Computed values

We ran r²SCAN with spin–orbit coupling on holes in CaMg5Bi4 (P-3m1) (remark: The undoped crystal's own electrons and holes change the coefficient by 10 μV/K or more up to 10¹⁹ per cm³ at 300 K, up to 10²⁰ at 600 K and up to 10²⁰ at 900 K, and the second set's often at heavier doping and lower temperature too. Those values, of which some even have their sign reversed, hang on the gap, and on giving electrons and holes the same relaxation time. r2SCAN usually makes a gap too narrow. HSE06 gives these bands no gap) and found that its (PF/τ)_max (300 K) is 2.7 ×10¹⁰ W/(m K² s).

When holes in LiInO2 (I41/amd) is calculated with r²SCAN with spin–orbit coupling, the (PF/τ)_max (300 K) is 24 ×10¹⁰ W/(m K² s), the (PF/τ)_max (600 K) is 64 ×10¹⁰ W/(m K² s) and the (PF/τ)_max (900 K) is 97 ×10¹⁰ W/(m K² s).

We ran HSE06 with spin–orbit coupling on electrons in the conduction band of RbBiSiS₄ (P2₁/c) and found that its (PF/τ)_max (300 K) is 4.7 ×10¹⁰ W/(m K² s), its (PF/τ)_max (600 K) is 9.2 ×10¹⁰ W/(m K² s) and its (PF/τ)_max (900 K) is 12 ×10¹⁰ W/(m K² s).

When electrons in the conduction band of wurtz-stannite CZSiS is calculated with HSE06 with spin–orbit coupling, the (PF/τ)_max (300 K) is 10 ×10¹⁰ W/(m K² s), the (PF/τ)_max (600 K) is 31 ×10¹⁰ W/(m K² s) and the (PF/τ)_max (900 K) is 55 ×10¹⁰ W/(m K² s).

We ran HSE06 with spin–orbit coupling on electrons in AgAlTe2 (I-42d) and found that its (PF/τ)_max (300 K) is 2.0 ×10¹⁰ W/(m K² s), its (PF/τ)_max (600 K) is 16 ×10¹⁰ W/(m K² s) and its (PF/τ)_max (900 K) is 41 ×10¹⁰ W/(m K² s).

When hole transport in Ru₂SeS₃ (P2₁) is calculated with r²SCAN with spin–orbit coupling (remark: The undoped crystal's own electrons and holes change the coefficient by 10 μV/K or more up to 10¹⁸ per cm³ at 600 K and up to 10²⁰ at 900 K, and the second set's often at heavier doping and lower temperature too. Those values, of which some even have their sign reversed, hang on the gap, and on giving electrons and holes the same relaxation time. r2SCAN usually makes a gap too narrow. HSE06 gives these bands a gap of 1.45 eV), the (PF/τ)_max (300 K) is 33 ×10¹⁰ W/(m K² s), the (PF/τ)_max (600 K) is 49 ×10¹⁰ W/(m K² s) and the (PF/τ)_max (900 K) is 55 ×10¹⁰ W/(m K² s).

We ran r²SCAN with spin–orbit coupling on hole transport in Th₂N₂Te (I4/mmm) and found that its (PF/τ)_max (300 K) is 6.6 ×10¹⁰ W/(m K² s), its (PF/τ)_max (600 K) is 21 ×10¹⁰ W/(m K² s) and its (PF/τ)_max (900 K) is 38 ×10¹⁰ W/(m K² s).

We ran HSE06 with spin–orbit coupling on hole transport in Sr₂ZnSbN (P2₁/m) and found that its (PF/τ)_max (300 K) is 5.6 ×10¹⁰ W/(m K² s), its (PF/τ)_max (600 K) is 19 ×10¹⁰ W/(m K² s) and its (PF/τ)_max (900 K) is 33 ×10¹⁰ W/(m K² s).

We ran HSE06 with spin–orbit coupling on electrons in CaLa2PtO6 (P21/c) and found that its (PF/τ)_max (300 K) is 18 ×10¹⁰ W/(m K² s), its (PF/τ)_max (600 K) is 31 ×10¹⁰ W/(m K² s) and its (PF/τ)_max (900 K) is 34 ×10¹⁰ W/(m K² s).

We ran HSE06 on electrons in the conduction band of samarium(III) nitride (Fm3̄m) and found that its (PF/τ)_max (300 K) is 8.6 ×10¹⁰ W/(m K² s), its (PF/τ)_max (600 K) is 23 ×10¹⁰ W/(m K² s) and its (PF/τ)_max (900 K) is 41 ×10¹⁰ W/(m K² s).

When electrons in the conduction band of dicopper tin trisulfide (Cc) is calculated with HSE06 with spin–orbit coupling, the (PF/τ)_max (300 K) is 1.2 ×10¹⁰ W/(m K² s), the (PF/τ)_max (600 K) is 6.0 ×10¹⁰ W/(m K² s) and the (PF/τ)_max (900 K) is 15 ×10¹⁰ W/(m K² s).

When electrons in CdInAsS (R3m) is calculated with r²SCAN with spin–orbit coupling (remark: The undoped crystal's own electrons and holes change the coefficient by 10 μV/K or more up to 10¹⁸ per cm³ at 900 K, and the second set's often at heavier doping and lower temperature too. Those values hang on the gap, and on giving electrons and holes the same relaxation time. r2SCAN usually makes a gap too narrow. HSE06 gives these bands a gap of 0.80 eV), the (PF/τ)_max (300 K) is 0.97 ×10¹⁰ W/(m K² s), the (PF/τ)_max (600 K) is 2.7 ×10¹⁰ W/(m K² s) and the (PF/τ)_max (900 K) is 5.0 ×10¹⁰ W/(m K² s).

When hole transport in tetragonal CsAuCl₃ perovskite is calculated with r²SCAN with spin–orbit coupling (remark: The undoped crystal's own electrons and holes change the coefficient by 10 μV/K or more up to 10¹⁸ per cm³ at 600 K and up to 10¹⁹ at 900 K, and the second set's often at heavier doping and lower temperature too. Those values, of which some even have their sign reversed, hang on the gap, and on giving electrons and holes the same relaxation time. r2SCAN usually makes a gap too narrow. HSE06 gives these bands a gap of 0.94 eV), the (PF/τ)_max (300 K) is 15 ×10¹⁰ W/(m K² s), the (PF/τ)_max (600 K) is 39 ×10¹⁰ W/(m K² s) and the (PF/τ)_max (900 K) is 56 ×10¹⁰ W/(m K² s).

When electrons in Sb4Te3Se3 (Cm) is calculated with HSE06 with spin–orbit coupling, the highest power factor normalised by the relaxation time at 300 K with a Seebeck coefficient of magnitude no less than 100 microvolts per K is 0.97 ×10¹⁰ W/(m K² s) and the highest power factor normalised by the relaxation time at 600 K with a Seebeck coefficient of magnitude no less than 100 microvolts per K is 7.7 ×10¹⁰ W/(m K² s).

We ran r²SCAN with spin–orbit coupling on hole transport in diantimony tritelluride (C2/m) (remark: The undoped crystal's own electrons and holes change the coefficient by 10 μV/K or more up to 10¹⁹ per cm³ at 600 K and up to 10²⁰ at 900 K, and the second set's often at heavier doping and lower temperature too. Those values, of which some even have their sign reversed, hang on the gap, and on giving electrons and holes the same relaxation time. r2SCAN usually makes a gap too narrow. HSE06 gives these bands a gap of 0.38 eV) and found that its (PF/τ)_max (300 K) is 11 ×10¹⁰ W/(m K² s), its (PF/τ)_max (600 K) is 26 ×10¹⁰ W/(m K² s) and its (PF/τ)_max (900 K) is 39 ×10¹⁰ W/(m K² s).

When hole transport in Ba₃Ti₂O₇ (I4/mmm) is calculated with HSE06 with spin–orbit coupling, the (PF/τ)_max (300 K) is 32 ×10¹⁰ W/(m K² s), the (PF/τ)_max (600 K) is 45 ×10¹⁰ W/(m K² s) and the (PF/τ)_max (900 K) is 54 ×10¹⁰ W/(m K² s).

We ran r²SCAN with spin–orbit coupling on holes in w-BN (P63mc) and found that its (PF/τ)_max (300 K) is 8.7 ×10¹⁰ W/(m K² s), its (PF/τ)_max (600 K) is 24 ×10¹⁰ W/(m K² s) and its (PF/τ)_max (900 K) is 49 ×10¹⁰ W/(m K² s).

We ran r²SCAN with spin–orbit coupling on electrons in Li2C2O4 (P21/c) and found that its (PF/τ)_max (300 K) is 13 ×10¹⁰ W/(m K² s), its (PF/τ)_max (600 K) is 22 ×10¹⁰ W/(m K² s) and its (PF/τ)_max (900 K) is 27 ×10¹⁰ W/(m K² s).

When electrons in the conduction band of ZnGa₂SeS₃ (P1) is calculated with r²SCAN with spin–orbit coupling, the highest power factor normalised by the relaxation time at 300 K with a Seebeck coefficient of magnitude no less than 100 microvolts per K is 1.9 ×10¹⁰ W/(m K² s), the highest power factor normalised by the relaxation time at 600 K with a Seebeck coefficient of magnitude no less than 100 microvolts per K is 5.3 ×10¹⁰ W/(m K² s) and the highest power factor normalised by the relaxation time at 900 K with a Seebeck coefficient of magnitude no less than 100 microvolts per K is 21 ×10¹⁰ W/(m K² s).

When electrons in Li3TbBi2 (P-3m1) is calculated with r²SCAN with spin–orbit coupling (remark: The undoped crystal's own electrons and holes change the coefficient by 10 μV/K or more up to 10²¹ per cm³ at 300 K, up to 10²¹ at 600 K and up to 10²¹ at 900 K, and the second set's often at heavier doping and lower temperature too. Those values hang on the overlap, and on giving electrons and holes the same relaxation time. r2SCAN can close a real gap. In the DFT code and without spin-orbit coupling, HSE06 gives these bands a gap of 0.02 eV), the (PF/τ)_max (300 K) is 10 ×10¹⁰ W/(m K² s), the (PF/τ)_max (600 K) is 30 ×10¹⁰ W/(m K² s) and the (PF/τ)_max (900 K) is 47 ×10¹⁰ W/(m K² s).

We ran r²SCAN with spin–orbit coupling on holes in Mg7SiN6 (Ibam) and found that its (PF/τ)_max (300 K) is 5.5 ×10¹⁰ W/(m K² s), its (PF/τ)_max (600 K) is 13 ×10¹⁰ W/(m K² s) and its (PF/τ)_max (900 K) is 19 ×10¹⁰ W/(m K² s).

When electrons in the conduction band of Ca₂MgMoO₆ (P2₁/c) is calculated with HSE06 with spin–orbit coupling, the (PF/τ)_max (300 K) is 15 ×10¹⁰ W/(m K² s), the (PF/τ)_max (600 K) is 29 ×10¹⁰ W/(m K² s) and the (PF/τ)_max (900 K) is 33 ×10¹⁰ W/(m K² s).

We ran r²SCAN with spin–orbit coupling on hole transport in BaAg₂SnSe₃S (P1) (remark: The undoped crystal's own electrons and holes change the coefficient by 10 μV/K or more up to 10¹⁸ per cm³ at 600 K and up to 10¹⁹ at 900 K, and the second set's often at heavier doping and lower temperature too. Those values hang on the gap, and on giving electrons and holes the same relaxation time. r2SCAN usually makes a gap too narrow. HSE06 gives these bands a gap of 0.98 eV) and found that its (PF/τ)_max (300 K) is 2.8 ×10¹⁰ W/(m K² s), its (PF/τ)_max (600 K) is 7.7 ×10¹⁰ W/(m K² s) and its (PF/τ)_max (900 K) is 14 ×10¹⁰ W/(m K² s).

We ran r²SCAN with spin–orbit coupling on electrons in the conduction band of Al₂SbAs (P4̄m2) and found that its (PF/τ)_max (300 K) is 4.7 ×10¹⁰ W/(m K² s), its (PF/τ)_max (600 K) is 19 ×10¹⁰ W/(m K² s) and its (PF/τ)_max (900 K) is 44 ×10¹⁰ W/(m K² s).

When electrons in AgCuHgSiS4 (I-4) is calculated with HSE06 with spin–orbit coupling, the (PF/τ)_max (300 K) is 3.8 ×10¹⁰ W/(m K² s), the (PF/τ)_max (600 K) is 14 ×10¹⁰ W/(m K² s) and the (PF/τ)_max (900 K) is 26 ×10¹⁰ W/(m K² s).

When hole transport in SrGaAlTe₄ (P4/nbm) is calculated with HSE06 with spin–orbit coupling, the (PF/τ)_max (300 K) is 6.0 ×10¹⁰ W/(m K² s), the (PF/τ)_max (600 K) is 17 ×10¹⁰ W/(m K² s) and the (PF/τ)_max (900 K) is 27 ×10¹⁰ W/(m K² s).

When electrons in the conduction band of Rb₂SiAs₂ (Ibam) is calculated with HSE06 with spin–orbit coupling, the highest power factor normalised by the relaxation time at 300 K with a Seebeck coefficient of magnitude no less than 100 microvolts per K is 11 ×10¹⁰ W/(m K² s).

We ran r²SCAN with spin–orbit coupling on hole transport in BaCaAs₂ (P6̄m2) (remark: The undoped crystal's own electrons and holes change the coefficient by 10 μV/K or more up to 10¹⁸ per cm³ at 300 K, up to 10¹⁹ at 600 K and up to 10²⁰ at 900 K, and the second set's often at heavier doping and lower temperature too. Those values, of which some even have their sign reversed, hang on the gap, and on giving electrons and holes the same relaxation time. r2SCAN usually makes a gap too narrow. HSE06 gives these bands a gap of 0.44 eV) and found that its (PF/τ)_max (300 K) is 4.1 ×10¹⁰ W/(m K² s), its (PF/τ)_max (600 K) is 15 ×10¹⁰ W/(m K² s) and its (PF/τ)_max (900 K) is 30 ×10¹⁰ W/(m K² s).

When electrons in the conduction band of barium trisulfide (P4̄2₁m) is calculated with HSE06 with spin–orbit coupling, the (PF/τ)_max (300 K) is 6.0 ×10¹⁰ W/(m K² s), the (PF/τ)_max (600 K) is 22 ×10¹⁰ W/(m K² s) and the (PF/τ)_max (900 K) is 40 ×10¹⁰ W/(m K² s).

When hole transport in Mg(H₂PO₄)₂·4H₂O (P1̄) is calculated with r²SCAN with spin–orbit coupling (remark: The holes are so heavy that they may hop rather than move in bands, which the calculation assumes), the (PF/τ)_max (300 K) is 2.8 ×10¹⁰ W/(m K² s), the (PF/τ)_max (600 K) is 2.4 ×10¹⁰ W/(m K² s) and the (PF/τ)_max (900 K) is 2.6 ×10¹⁰ W/(m K² s).

When electrons in the conduction band of pyrite-type plumbic oxide is calculated with r²SCAN with spin–orbit coupling (remark: The undoped crystal's own electrons and holes change the coefficient by 10 μV/K or more up to 10¹⁹ per cm³ at 300 K, up to 10²⁰ at 600 K and up to 10²⁰ at 900 K, and the second set's often at heavier doping and lower temperature too. Those values, of which some even have their sign reversed, hang on the overlap, and on giving electrons and holes the same relaxation time. r2SCAN can close a real gap. HSE06 gives these bands no gap), the (PF/τ)_max (300 K) is 1.7 ×10¹⁰ W/(m K² s), the (PF/τ)_max (600 K) is 5.3 ×10¹⁰ W/(m K² s) and the (PF/τ)_max (900 K) is 9.2 ×10¹⁰ W/(m K² s).

When holes in MgBeSn2As4 (I-4) is calculated with r²SCAN with spin–orbit coupling (remark: The undoped crystal's own electrons and holes change the coefficient by 10 μV/K or more up to 10¹⁸ per cm³ at 900 K, and the second set's often at heavier doping and lower temperature too. Those values hang on the gap, and on giving electrons and holes the same relaxation time. r2SCAN usually makes a gap too narrow. HSE06 gives these bands a gap of 1.20 eV), the highest power factor normalised by the relaxation time at 300 K with a Seebeck coefficient of magnitude no less than 100 microvolts per K is 7.0 ×10¹⁰ W/(m K² s) and the highest power factor normalised by the relaxation time at 600 K with a Seebeck coefficient of magnitude no less than 100 microvolts per K is 29 ×10¹⁰ W/(m K² s).